First-principles data

Within PBEsol, CuAuSn8 [C222] (+1.6% biaxial strain in the (010) plane) is found to have a mean atomic volume of 24.4 Å³ per atom.
Li at the Mg position in As2 Ba1 Cu1 Mg1 [I-4m2] (substituted fraction x = 1/5) was studied in PBEsol, where its DOS near E_F (about ±0.4 eV) equals 0.423 states/eV per atom.
The (10-10) surface of BaIrF6 [R-3] (ending in F over half a plane of F and F) was studied in r2SCAN, where its outward displacement of the outermost F atoms relative to the slab centre equals -0.03 Å.
Within r2SCAN+rVV10, tetragonal MoO2(100) on top of rhombohedral GeSb2Te4(0001), coincidence cell 2 is found to have a shortest interatomic distance across the interface of 3.03 Å and a potential step due to the interface dipole of 0.574 eV.
Within r2SCAN, Cu2 Mg1 S2 Se2 Si1 [C2] (at 300 kelvin) is found to have an a-axis lattice thermal conductivity of a single 100 nm grain of 2.0 W m-1 K-1, a κ_L ∥ b (within one 100 nm grain) of 2.1 W m-1 K-1 and a lattice thermal conductivity along the c axis within a single 100 nm grain of 2.2 W m-1 K-1.
Within PET-OMat-S (machine-learned potential), Au2 Si1 Te4 Zn1 [I-4] (remark: without LO-TO splitting) is found to have an ω_max(Γ) of 309 cm⁻¹.
Cd1 Hg1 Te2(100) [P-4m2] (top layer HgTe, then CdTe and, on the other side, top layer CdTe, then HgTe) was studied in r2SCAN+rVV10, where its γ_avg equals 0.31 J/m2 and its azimuthally averaged mean surface stress (tensile > 0) equals 0.3 N/m.
Holes in Cu2CdSiTe2Se2 [Fmm2] was studied in HSE06 + spin-orbit coupling, where its maximum PF/τ at room temperature equals 14 ×10¹⁰ W/(m K² s), its maximum PF/τ at 600 K equals 39 ×10¹⁰ W/(m K² s) and its maximum PF/τ at 900 K equals 62 ×10¹⁰ W/(m K² s).